Simulation summary

formula & space group & case & experiment & method & remark & result \\
\hline
Ba2YFeO5 & Cmc21 & - & - & r²SCAN & - & mean-field ordering temperature 499 K; Θ_CW -490 K; magnon bandwidth W 54 meV; highest magnon speed 29 km/s \\
a-ZrO$_2$–Ta$_2$O$_5$ (87.6 mol% ZrO$_2$, 12.4 mol% Ta$_2$O$_5$) & - & - & - & r²SCAN+rVV10 & a learned potential made the glass & harmonic heat capacity at 100 K 0.160 J/g·K; harmonic heat capacity at 150 K 0.248 J/g·K; harmonic heat capacity at 200 K 0.317 J/g·K; harmonic heat capacity at 250 K 0.368 J/g·K; harmonic heat capacity at 300 K 0.405 J/g·K; harmonic heat capacity at 400 K 0.452 J/g·K \\
NaPdAl4As2 & R-3m & - & - & PBEsol & - & formation energy -0.53 eV/atom \\
amorphous La25.3Si5.7Hf5Ba2.3O61.7 & - & - & - & r²SCAN with HSE06's shift & a learned potential made the glass & calculated Tauc gap 5.300 eV; refractive index at 633 nm 1.994 \\
beta-CrPO4 & Cmcm & pair of O_P and P_O antisite defects, charge: 0 & - & r²SCAN+U & ends as another defect, in which an exchanged atom lies far from the site that it was given & antisite pair formation energy (nearby sites) 12.09 eV \\
In2AlN3 & P3m1 & uniaxial ε_[0001] = +1.5%, ε_⊥ = 0 & - & HSE06@PBE & - & calculated band gap 1.19 eV \\
BaMnP2O7 & P21/c & - & - & r²SCAN+U & - & Pugh's ratio B/G 1.88; compressional wave velocity 5.14 km/s; transverse sound velocity 2.87 km/s; average sound velocity 3.19 km/s; Debye temperature T_D 394 K; minimum phonon thermal conductivity 1.0 W/(m K) \\
C12H22N10O8 & P-1 & - & - & r²SCAN+rVV10 & - & hole effective mass m_h* at 22° to the [111] axis 12 mₑ; hole effective mass m_h* at 15° to the [1−10] axis 22 mₑ; hole effective mass m_h* at 11° to the [10−1] axis 40 mₑ \\
MgBeSe2 & I-42d & point defect V_Be & - & HSE06 & - & (-/2-) thermodynamic transition level above the valence band edge 1.42 eV; (-/2-) thermodynamic transition level below the conduction band edge 2.23 eV \\
ZrCo3Si2 & P6/mmm & - & - & r²SCAN & - & K_0 220 GPa \\
CdTe & - & - & electronic permittivity 7.2 (cubic) & r²SCAN & - & ε_∞ (r2SCAN) 7.49 \\
Mg3Te2Se & R-3m & - & - & r²SCAN+rVV10 & - & formation energy -1.13 eV/atom \\
AlAs & - & - & - & r²SCAN + SOC & - & intrinsic Seebeck coefficient at 900 K with DOS scattering -618 μV K⁻¹ \\
CsLiSO4 & Pnma & point defect Mg_Li & - & r²SCAN with HSE06 band edges & The perfect crystal gains by a distortion that a defect or a carrier set off in another calculation, so it is probably unstable at 0 K, and these numbers are for the undistorted form & (+/0) thermodynamic transition level above the valence band edge 6.23 eV; (+/0) thermodynamic transition level below the conduction band edge 0.89 eV; (0/-) thermodynamic transition level above the valence band edge 7.08 eV; (0/-) thermodynamic transition level below the conduction band edge 0.05 eV \\
Ta2CrB2 & P4/mbm & - & - & the Boltzmann equation for a metal (on r²SCAN's electron-phonon coupling, with PBEsol's spin-orbit correction) & - & electronic mean free path ℓ at T = 300 K 9.9 nm; resistivity due to electron-phonon scattering at 300 K 38.78 uOhm cm; ρ(300 K) for 8 nm × 8 nm wire (r2SCAN, SOC-corrected where applicable) 47.7 uOhm cm; Drude momentum relaxation time of electrons at 300 K in r2SCAN, with any spin-orbit coupling correction included 24.8 fs; resistivity anisotropy ρ_max/ρ_min (r2SCAN, with any spin-orbit correction) 1.32; phonon-limited resistivity at 300 K along the most conductive direction (r2SCAN, with any spin-orbit correction) 32.56 uOhm cm \\
BiSbO3 & Pna21 & point defect Sn_Sb & - & r²SCAN, against HSE06's band edges & - & donor CTL below the CB minimum 1.91 eV; acceptor level above the VBM 1.52 eV; deepest defect level measured from the nearest band edge 1.52 eV \\